Simulation summary

| compound | symmetry | theory | remark | result |
|---|---|---|---|---|
| NiRh$_{2}$ | Immm, No. 71 | DFT-r2SCAN | - | net moment 1.69 μB per formula unit |
| V$_{5}$B$_{4}$S$_{4}$ | C2/m, No. 12 | DFT-PBE | - | net moment 0.00 μB per formula unit |
| lutetium orthovanadate | C2/m, No. 12 | r2SCAN+rVV10 | - | magnetic moment 0.00 μB per formula unit |
| LiCuSb$_{2}$S$_{4}$ | Pm, No. 6 | DFT-r2SCAN | - | total magnetic moment per formula unit 0.00 μB |
| ZrMnIr$_{2}$ | Pmmm, No. 47 | DFT-r2SCAN | - | net moment 0.00 μB per formula unit |
| K$_{2}$CoS$_{2}$ | Ibam, No. 72 | r2SCAN+rVV10 | - | net moment per formula unit 0.00 μB |
| cobalt digermanide | Fm-3m, No. 225 | DFT-PBEsol | - | total spin moment per formula unit 0.00 μB |
| KBe4P3 | P-43m | DFT-r2SCAN | - | net moment per formula unit 0.00 μB |
| Rb$_{2}$Sn$_{2}$S$_{3}$ | P2$_{1}$/c, No. 14 | r2SCAN+rVV10 | - | net moment 0.00 μB per formula unit |
| Ni$_{3}$Mn$_{3}$Ga$_{2}$ | Pmmm, No. 47 | DFT-PBEsol | not the ground state | net moment per formula unit 9.54 μB |
| Ag$_{2}$Ni$_{5}$ | I4/mmm, No. 139 | DFT-r2SCAN | another spin order may be lower | net magnetic moment 3.53 μB/formula unit |
| yttrium dititanate | P2$_{1}$, No. 4 | DFT-r2SCAN | - | net moment per formula unit 0.00 μB |
| Sn$_{2}$(CN$_{2}$)$_{3}$ | R3c, No. 161 | DFT-r2SCAN | - | total spin moment per formula unit 0.00 μB |
| CaCu$_{4}$As$_{2}$ | R-3m, No. 166 | r2SCAN+rVV10 | - | net moment 0.00 μB per formula unit |
| Ta$_{48}$MnSi$_{15}$ | P1, No. 1 | DFT-r2SCAN | the magnetic order is undecided | magnetic moment 1.86 μB per formula unit |
| pyrophanite (manganese titanate) | R-3, No. 148 | rSCAN | - | magnetic moment 0.00 μB per formula unit |
| KGdTe$_{2}$ | R-3m, No. 166 | DFT-PBE | - | total spin moment 0.00 μB/formula unit |
| ZnBe$_{2}$Se$_{3}$ | Imm2, No. 44 | r2SCAN+rVV10 | - | magnetic moment 0.00 μB per formula unit |
| ScTiCo | P-62m, No. 189 | DFT-r2SCAN | - | net magnetic moment per formula unit 0.00 μB |
| BaSrF4 | I41/amd | DFT-r2SCAN | - | net magnetic moment 0.00 μB per formula unit |
| KBa$_{2}$Ga$_{2}$F$_{11}$ | I4/mmm, No. 139 | DFT-r2SCAN | - | net magnetic moment 0.00 μB per formula unit |
| RbKBa$_{5}$Nb$_{8}$O$_{26}$ | P2/m, No. 10 | DFT-r2SCAN | - | magnetic moment 0.00 μB per formula unit |
| MnFe$_{2}$Co$_{8}$Ni | Cmm2, No. 35 | DFT-PBE | another spin order may be lower | net moment 21.46 μB per formula unit |
| Na$_{2}$NiPd$_{2}$O$_{6}$ | C2/m, No. 12 | r2SCAN+U | - | total magnetic moment 0.00 μB per formula unit |
| Mn2CoSn | F-43m | DFT (LDA) | doubtful; other calculations of this phase find no net moment | magnetic moment 3.00 μB/formula unit |
| Li$_{5}$MnPt$_{6}$ | Immm, No. 71 | DFT-HSE06 | not the ground state | magnetic moment 4.80 μB per formula unit |
| Sr$_{3}$Ca$_{2}$SnS$_{6}$ | C2/m, No. 12 | DFT-r2SCAN | - | total spin moment 0.00 μB per formula unit |
| perovskite potassium cobalt fluoride | Pm-3m, No. 221 | SCAN | other calculations of this phase find no net moment | net moment 3.0 μB per formula unit |
| Ru$_{2}$Ir$_{4}$P$_{3}$ | I-4m2, No. 119 | DFT-r2SCAN | - | total spin moment per formula unit 0.00 μB |
| BaSn$_{2}$S$_{4}$ | C2, No. 5 | DFT-r2SCAN | - | net magnetic moment 0.00 μB/formula unit |
| Hf2TiGeO8 | I-4 | DFT-r2SCAN | - | net moment 0.00 μB per formula unit |
| Ca$_{3}$WN$_{3}$ | Cmcm, No. 63 | DFT-r2SCAN | the magnetic order is undecided | net magnetic moment 0.49 μB/formula unit |